First-principles data

amorphous Na2Si2O5, V on Si's site, mean over sites; DFT-r2SCAN (remark: the same calculation in HSE06 failed its lab check; a learned potential made the glass); (+1/0) CTL above the VBM: 1.15 eV; (0/−1) CTL above the VBM: 3.05 eV; (−1/−2) CTL above the VBM: 4.34 eV
Sr2PO3N in #62, hydrogen in an interstitial position; DD-RSH-CAM; (+1/−1) CTL above the VBM: 4.36 eV; (+1/−1) CTL below the CBM: 2.32 eV
chalcopyrite copper gallium ditelluride in #122, interstitial copper; DFT-HSE06; (+1/0) CTL above the VBM: 1.39 eV; (+1/0) CTL below the CBM: 0.00 eV
CuPt-ordered GaAlAs2 in #160, manganese-on-gallium substitution; r2SCAN with HSE06 band edges (remark: further charges may be stable); (0/−1) CTL above the VBM: 0.36 eV; (0/−1) CTL below the CBM: 1.36 eV
MgCdTe2 in #160, tellurium vacancy, Wyckoff position 3a (0, 0, 0.88); DD-RSH-CAM; (+2/0) CTL above the VBM: 1.47 eV; (+2/0) CTL below the CBM: 1.30 eV; (0/−1) CTL above the VBM: 2.24 eV; (0/−1) CTL below the CBM: 0.53 eV; (−1/−2) CTL above the VBM: 2.29 eV; (−1/−2) CTL below the CBM: 0.47 eV
Cd3BeS4 in #121, chlorine-on-sulfur substitution; r2SCAN with HSE06 band edges; (+1/0) CTL above the VBM: 2.67 eV; (+1/0) CTL below the CBM: 0.04 eV
cubic Sc2O3 in Ia-3, Mg on Sc's site next to a vacancy of Sc; DFT-HSE06 (remark: Mg_Sc–v_Sc(+2) can rearrange into a lower defect; the host may rearrange around Mg_Sc–v_Sc(+2); Mg_Sc–v_Sc(+1) can rearrange into a lower defect; the host may rearrange around Mg_Sc–v_Sc(+1)); (+2/+1) CTL above the VBM: 0.38 eV; (+2/+1) CTL below the CBM: 5.32 eV
IrP3O9 in P-1, Ir vacancy, site 1a at 0 0 0; r2SCAN with HSE06 band edges (remark: further charges may be stable); (−2/−3) CTL above the VBM: 2.64 eV; (−2/−3) CTL below the CBM: 1.59 eV
Bi3Ga5O12 in #230, vanadium-on-gallium substitution, Wyckoff position 24d at (0.38, 0, 0.25); DFT-HSE06 (remark: further charges may be stable); (+2/+1) CTL above the VBM: 2.04 eV; (+2/+1) CTL below the CBM: 2.37 eV; (+1/0) CTL above the VBM: 2.44 eV; (+1/0) CTL below the CBM: 1.97 eV
Ag3NSeO3 in #161, nitrogen vacancy; r2SCAN with HSE06 band edges (remark: Its formation energy is below zero at every Fermi level, so either the crystal takes up this defect in bulk, or a competing phase that would limit it isn't listed); (+1/0) CTL above the VBM: 1.02 eV; (+1/0) CTL below the CBM: 0.84 eV; (0/−1) CTL below the CBM: 0.46 eV
rocksalt scandium(III) nitride in #225, magnesium-on-scandium substitution; r2SCAN with HSE06 band edges; (0/−1) CTL above the VBM: 0.00 eV; (0/−1) CTL below the CBM: 0.92 eV
K3Au3Sb2 in R-3m, Tb on Au's site; r2SCAN+rVV10 with HSE06 band edges (remark: 4f levels left out); (+2/+1) CTL above the VBM: 0.53 eV; (+2/+1) CTL below the CBM: 0.86 eV; (+1/0) CTL above the VBM: 1.17 eV; (+1/0) CTL below the CBM: 0.22 eV